compound  symmetry  case  method  result
Sm2SCl4  C2/c  at 300 K  r²SCAN  frequency below which phonons contribute 50% of κL in 100 nm grains 42 cm⁻¹; frequency below which phonons contribute 90% of κL in 100 nm grains 135 cm⁻¹
cubic Ba₂ScPaO₆  Fm3̄m  -  r²SCAN  Ba 5p orbital occupancy per atom 5.9; centre of gravity of the occupied Ba 5p states with respect to the top of the valence band -11.09 eV; Sc 3d orbital occupancy per atom 1.2; centre of gravity of the occupied Sc 3d states with respect to the top of the valence band -2.28 eV; Pa 6d orbital occupancy per atom 1.8; centre of gravity of the occupied Pa 6d states with respect to the top of the valence band -2.74 eV